Calculated properties

* CeTh₄O₁₀ [#139]: a photodiode's simulation (drift-diffusion, with HSE06's gap and AMSET on r2SCAN's bands) photodiode 3 dB bandwidth 1.38 GHz, η × f_3dB 1.38 GHz, saturation photocurrent density 222.1 A/cm², quantum efficiency η at λ = 248 nm 100 %
* Na2InVCl6 [P1]: HSE06 maximum absolute site-projected moment within V spheres 1.76 μB
* Ta₅W [#12]: r²SCAN formation enthalpy -0.04 eV atom⁻¹
* TiTaBi [P4/nmm]: r2SCAN+rVV10 exfoliation energy (E_exf) 33.2 meV Å⁻², layer exfoliation energy (ΔE_exf) 64 meV per atom, N(EF) of the monolayer 0.81 per eV per atom, monolayer WF 4.23 eV, layer height h from lowest to highest nucleus 8.04 Å
* Gd₂BiO₂(001)/BaO(100), fit 2: r2SCAN+rVV10 shortest film–substrate distance 2.11 Å, dipole-induced potential shift at the interface 2.25 eV
* bixbyite indium(III) oxide, Ge–C complex (Ge(In)–C(O)): HSE06 (remark: at or just beyond a band edge in HSE06) transition level ε(0/3+) measured from the VBM 2.71 eV, transition level ε(0/3+) measured down from the CBM -0.11 eV
* CdZn₃Se₄ [#121]: r2SCAN+rVV10 formation enthalpy -0.80 eV atom⁻¹
* Zr5Ge3Te [Pc], no spin: r²SCAN ρ 7.24 g/cm3, cohesion energy 5.61 eV atom⁻¹, density of states at the Fermi level 0.323 per eV per atom
* La₃IrSi₂ [#62]: r²SCAN bulk modulus B0 62 GPa
* Ni3InC [Pm-3m]: r²SCAN lowest zone-centre optic mode frequency (negative when imaginary) 142.0 1/cm
* Mg₃CdTe₄ [#215], neutral Te vacancy defect, Te-rich: r2SCAN+rVV10 E_f (unrelaxed) 4.31 eV, net magnetic moment change Δμ 0.0 μB
* BaSnZrTiO₆ [#99], -1.5% biaxial strain in the (001) plane: PBEsol CBM effective mass 0.79 m_0